{"formula": "In3Ga2As5", "sg": "R3m", "xc": "PET-OMat-S (machine-learned potential)", "unit cell volume (hexagonal axes, 30 atoms) [Å³]": 820.9}
{"formula": "Li31MnO8SeCl15", "sg": "P4mm", "xc": "r2SCAN meta-GGA", "cell volume (Z = 1) [Å³]": 754.9, "volume per atom [Å³]": 13.48}
{"formula": "YbRh2Si2", "sg": "I4/mmm", "xc": "r2SCAN meta-GGA", "volume of the unit cell [Å³]": 162.4, "number of atoms in the cell": 10}
{"formula": "Ba4Y3BiO10", "sg": "P1", "xc": "DFT (PBEsol)", "unit cell volume [Å³]": 360.1, "number of atoms in the cell": 18, "volume per atom [Å³]": 20.01}
{"formula": "Al1 Cl6 Mg1 Na1", "sg": "P3̄1c", "xc": "r2SCAN meta-GGA", "unit cell volume [Å³]": 411.5, "number of atoms in the cell": 18}
{"formula": "ordered Sc₀.₅In₀.₅N", "sg": "I4₁/amd", "xc": "r2SCAN meta-GGA", "unit cell volume [Å³]": 193.7, "number of atoms in the cell": 16, "volume per atom [Å³]": 12.11}
{"formula": "Zn3Si", "sg": "Pmmm", "xc": "DFT (PBEsol)", "conventional cell volume (Z = 1) [Å³]": 57.62, "volume per atom [Å³]": 14.41}
{"formula": "Sc8Zr2ZnHg", "sg": "I4/mmm", "xc": "PET-OMAD-S (machine-learned potential)", "cell volume (24 atoms) [Å³]": 529.3}
{"formula": "LaAg6Al2", "sg": "P4/mmm", "xc": "r2SCAN meta-GGA", "unit-cell volume [Å³]": 177.3, "number of formula units Z": 1}
{"formula": "B29 C14 N29", "sg": "Cm", "xc": "r2SCAN+rVV10", "cell volume [Å³]": 1272, "number of atoms in the cell": 144}
{"formula": "Cu1 In3 Sc12", "sg": "P4/mmm", "xc": "r2SCAN meta-GGA", "volume of the conventional unit cell [Å³]": 359.2, "number of formula units Z": 1, "volume per atom [Å³]": 22.45}
{"formula": "S1 Se3 W2", "sg": "P3m1", "xc": "rev-vdW-DF2", "unit-cell volume [Å³]": 119.5, "number of formula units Z": 1, "volume per atom [Å³]": 19.91}
{"formula": "O12 Sc6 Te1", "sg": "R3̄", "xc": "r2SCAN meta-GGA", "unit-cell volume (hexagonal axes) [Å³]": 651.6, "number of atoms in the cell": 57, "volume per atom [Å³]": 11.43}
{"formula": "Al1 As3 Ga2", "sg": "Cc", "xc": "r2SCAN meta-GGA", "volume of the conventional unit cell (Z = 4) [Å³]": 547.2}
{"formula": "Cd1 Hg3 S2 Se2", "sg": "P3m1", "xc": "Stillinger-Weber (force field)", "unit cell volume [Å³]": 211.7, "number of formula units Z": 1}
{"formula": "Au3 Rh4 Y6 Zn3", "sg": "Amm2", "xc": "PET-OMAD-S (machine-learned potential)", "volume of the unit cell (Z = 2) [Å³]": 635.8}
{"formula": "F6 H8 O3 Si7", "sg": "P1", "xc": "r2SCAN+rVV10", "volume of the unit cell [Å³]": 351.1, "number of formula units Z": 1}
{"formula": "γ-magnesium orthogermanate", "xc": "PET-OMAD-S (machine-learned potential)", "unit cell volume (Z = 8) [Å³]": 565.7, "volume per atom [Å³]": 10.10}
{"formula": "Ba1 Pd1 Zn2", "sg": "R3m", "xc": "HSE06 hybrid DFT", "unit cell volume (hexagonal axes, 12 atoms) [Å³]": 300.0}
{"formula": "Fe3CoNi2Zn2N2", "sg": "Fmmm", "xc": "DFT (PBEsol)", "volume of the unit cell [Å³]": 409.9, "number of formula units Z": 4}
{"formula": "As4 Si3", "sg": "P4̄3m", "xc": "r2SCAN meta-GGA", "volume of the unit cell (7 atoms) [Å³]": 151.2, "volume per atom [Å³]": 21.60}
{"formula": "half-Heusler TaFeSb", "sg": "F4̄3m", "xc": "DFT-LDA", "unit cell volume [Å³]": 198.4, "number of formula units Z": 4, "volume per atom [Å³]": 16.53}
{"formula": "TiRu3", "sg": "P63/mmc", "xc": "AM05", "unit cell volume [Å³]": 109.2, "number of formula units Z": 2}
{"formula": "Ca2 Co3 Na1 O6", "sg": "Fmmm", "xc": "PBE+U", "volume of the conventional unit cell [Å³]": 1177, "number of atoms in the cell": 96, "volume per atom [Å³]": 12.26}
{"formula": "Cu1 Pb1 S1 Sc1 Se2", "sg": "Cmcm", "xc": "r2SCAN meta-GGA", "unit-cell volume (24 atoms) [Å³]": 514.8}
{"formula": "ordered FeSn₀.₂₅Si₀.₇₅", "sg": "R3", "xc": "DFT (PBE)", "volume of the unit cell (hexagonal axes) [Å³]": 300.2, "number of atoms in the cell": 24}
{"formula": "Ge3 O8 Si1", "sg": "P2/m", "xc": "DFT (PBE)", "cell volume [Å³]": 111.8, "number of formula units Z": 1}
{"formula": "Al1 Ru1 Ta1 Ti1", "sg": "Pmmm", "xc": "HISS", "volume of the unit cell [Å³]": 60.95, "number of atoms in the cell": 4}
{"formula": "lanthanum scandate", "sg": "R3̄c", "xc": "DFT (PBEsol)", "cell volume V (hexagonal axes, 30 atoms) [Å³]": 392.2}
{"formula": "ordered Sn₀.₁₂₅Ge₀.₈₇₅", "sg": "P4̄m2", "xc": "optB86b-vdW", "unit-cell volume (8 atoms) [Å³]": 202.7}
{"formula": "Ba1 Cs2 O2", "sg": "P3̄m1", "xc": "r2SCAN+rVV10", "volume of the unit cell (5 atoms) [Å³]": 135.3, "volume per atom [Å³]": 27.06}
{"formula": "Hg1 Se2 Te4 Zn5", "sg": "P3m1", "xc": "PET-OMAD-S (machine-learned potential)", "conventional cell volume [Å³]": 326.0, "number of formula units Z": 1, "volume per atom [Å³]": 27.16}